DFT results

[r2SCAN] K4MgNp3O12 [Im-3m]: magnitude of the Np spin magnetic moment with spin-orbit coupling = 0.91 μB
[mTASK] monoclinic magnesium orthogermanate [C2/m, #12] (remark: doubtful): directionally averaged hole effective mass (harmonic mean) = 4.104 mₑ
[PET-MAD-S 1.6 (machine-learned potential)] (110) tetragonal AlZnSc₂ surface [P4/mmm, #123], 9.3 Å thick layer: surface energy σ = 1.48 J/m2
[HSE06] triclinic C₉H₁₀N₄O₄ [P1̄, #2]: theoretical E_g^dir = 2.65 eV, bandgap calculated with spin–orbit coupling (SOC) = 2.65 eV
[SCAN0] AgCu2SbS4 [I-42m]: theoretical lowest direct band-gap energy E_dir = 1.462 eV
[HSE06] Li2Ba2SbAs [P-6m2], Sb vacancy (remark: further charges may be stable): (2+/+) defect level above the top of the valence band = 0.42 eV, (2+/+) defect level below the bottom of the conduction band = 0.92 eV, (+/0) defect level above the top of the valence band = 1.33 eV, donor ionization energy (+/0) = 0.01 eV
[r2SCAN] Mg3Ni [Pnma]: real part ε_1 of the complex permittivity for 633 nm light = -13, ε″(633 nm) = 22
[r²SCAN+U] orthorhombic CrAlMgO₄ [Imma, #74]: minimum Al–O interatomic distance = 1.91 angstrom, minimum Mg–O interatomic distance = 1.95 angstrom, minimum Cr–O interatomic distance = 1.99 angstrom
[r²SCAN+rVV10] monoclinic VTe₄Br [C2/c, #15]: energy above the convex hull = 138 meV/atom, crystal binding energy relative to isolated atoms = 3.06 eV/atom, D_calc = 6.08 g/cm3, formation enthalpy with spin-orbit coupling = -0.314 eV/atom
[r²SCAN+rVV10] tetragonal SnCdAg₂S₄ [I4̄2m, #121], 119Sn Mössbauer spectrum: Sn Mössbauer shift δ (w.r.t. CaSnO₃ or SnO₂) = 1.41 mm/s, Sn Mössbauer ΔE_Q = -0.03 mm/s, tin electric field gradient (V_zz) = 0.40 ×10²¹ V/m², EFG asymmetry parameter η at the Sn site = 0.00
[r2SCAN] Fe3Rh2 [I4/mmm]: rhodium electric field gradient (V_zz) = 1.10 ×10²¹ V/m², EFG asymmetry parameter η at the Rh site = 0.00
[r2SCAN] Hg7STe6 [R-3m]: lowest zone-centre optic mode frequency (negative when imaginary) = -97.83 cm^-1
[DD-RSH-CAM] rhombohedral lead zirconate titanate 50/50 [R3m, #160], substitutional La on the Pb site, site 3a: 0 0 0.5 (remark: further charges may be stable): ZPL energy for hole capture by the 0 charge state = 3.12 eV, reorganisation energy λ for hole capture by a centre of charge 0 = 0.81 eV, average vibrational quantum for hole capture by a center of charge 0 = 82 meV, lower bound on the electron–phonon coupling strength (Huang–Rhys S) for hole capture at defect charge 0 = 9.8, classical nonradiative hole-trapping barrier (defect charge 0 before capture) = 1.66 eV, emission peak energy for radiative hole capture in charge state 0 = 2.31 eV
[r2SCAN] orthorhombic Al₆Ni₅Cr [Cmmm, #65]: Cr 3d PDOS at E_F (states/eV/Cr atom) = 0.61, Ni 3d PDOS at E_F (states/eV/Ni atom) = 0.39, Al 3p PDOS at E_F (states/eV/Al atom) = 0.20
[r²SCAN+rVV10] C2H2CaO4 [P43212]: modulus of the hydrogen nuclear quadrupole coupling e²Qq/h = 0.172 MHz, highest nuclear quadrupole resonance frequency of hydrogen = 0.130 MHz, carbon electric field gradient (V_zz) = 4.29 ×10²¹ V/m², EFG asymmetry parameter η at the C site = 0.46
[r²SCAN with HSE06 band edges] rhombohedral Al₂BaSb₂O₇ [R32, #155], substitutional La on the Ba site (remark: further charges may be stable): number of unpaired electrons (q = +1) = 0.00, number of unpaired electrons (q = 0) = 1